Calculated properties

Q: What does HSE give for interstitial Pt in amorphous InGaZnO4 (mean over sites) (remark: this method failed its lab check; a learned potential made the glass)?
A: The trap level Et − Ev (+3/+2) is 0.82 eV, the trap depth Ec − Et (+3/+2) is 1.87 eV, the trap level Et − Ev (+1/0) is 2.08 eV, the trap depth Ec − Et (+1/0) is 0.61 eV, the trap level Et − Ev (+2/0) is 2.37 eV and the trap depth Ec − Et (+2/0) is 0.32 eV.

Task: estimate the HSE result for P vacancy in Sr2P2S6 (space group P21/c).
Answer: trap level Et − Ev (+1/-1) 2.23 eV and trap depth Ec − Et (+1/-1) 2.04 eV

Task: estimate the r2SCAN with HSE06 band edges result for C_{O} in SiP2O7 (silicon diphosphate) (space group P6_3/m, no. 176) (12i Wyckoff site with reduced coordinates (0.06, 0.33, 0.09)).
Answer: trap level Et − Ev (+2/+1) 1.94 eV, trap depth Ec − Et (+2/+1) 6.24 eV, trap level Et − Ev (-1/-2) 4.38 eV and trap depth Ec − Et (-1/-2) 3.81 eV

Task: estimate the r2SCAN with HSE06 band edges result for La on Sr's site in Sr2CoTaO6 (space group Fm-3m) (remark: further charges may be stable).
Answer: trap level Et − Ev (+1/0) 3.58 eV and trap depth Ec − Et (+1/0) 0.40 eV

Task: estimate the HSE result for Cl on S's site in sulvanite Cu3NbS4 (space group P-43m).
Answer: trap level Et − Ev (+1/0) 1.59 eV and trap depth Ec − Et (+1/0) 1.04 eV

Task: estimate the r2SCAN+rVV10 with HSE06 band edges result for Sn_{In} in CdInPSe (space group R3m, no. 160).
Answer: trap level Et − Ev (+1/0) 1.35 eV and trap depth Ec − Et (+1/0) 0.01 eV

Task: estimate the HSE result for O vacancy in NaBS2O8 (space group P2/c) (site 4g at 0.33 0.34 0.81) (remark: further charges may be stable).
Answer: trap level Et − Ev (+2/0) 2.08 eV and trap depth Ec − Et (+2/0) 6.17 eV

Q: What does r2SCAN with HSE06 band edges give for Cr_{Sc} in Lu3ScO6 (space group R-3, no. 148) (Wyckoff site 3a, x = 0, y = 0, z = 0) (remark: Its formation energy is below zero at every Fermi level, so either the crystal takes up this defect in bulk, or a competing phase that would limit it isn't listed)?
A: The trap level Et − Ev (0/-1) is 5.62 eV and the trap depth Ec − Et (0/-1) is 0.33 eV.

Task: estimate the DD-RSH-CAM result for Va_{Mg} in MgAl2SiN4 (space group I-42m, no. 121) (remark: further charges may be stable).
Answer: trap level Et − Ev (-1/-2) 2.96 eV and trap depth Ec − Et (-1/-2) 2.53 eV

Q: What does DD-RSH-CAM give for Sr_{Ag} in AgCuCdSiTe4 (space group I-4, no. 82)?
A: The trap level Et − Ev (+1/0) is 1.37 eV and the trap depth Ec − Et (+1/0) is 0.01 eV.

Task: estimate the r2SCAN with HSE06 band edges result for O_{As} in SrGa2As2 (space group P2/m, no. 10) (crystallographic site 2n, (x, y, z) = (0.26, 0.5, 0.53)) (remark: further charges may be stable).
Answer: trap level Et − Ev (+1/0) 0.17 eV, trap depth Ec − Et (+1/0) 0.65 eV, trap level Et − Ev (0/-1) 0.41 eV, trap depth Ec − Et (0/-1) 0.41 eV, trap level Et − Ev (-1/-3) 0.48 eV and trap depth Ec − Et (-1/-3) 0.35 eV

Task: estimate the r²SCAN result for H_{i} in α-quartz silicon(IV) oxide.
Answer: trap level Et − Ev (+1/-1) 4.20 eV